At the r²SCAN+rVV10 level, CuTi2SbO6 (space group R3) shows a formation energy from the elements of -2.31 eV atom⁻¹.
At the r²SCAN+rVV10 level, rhombohedral Rb$_{5}$AuSb$_{2}$ (rubidium gold antimonide) (space group R$\bar{3}$m) shows a formation energy from the elements of -0.57 eV atom⁻¹.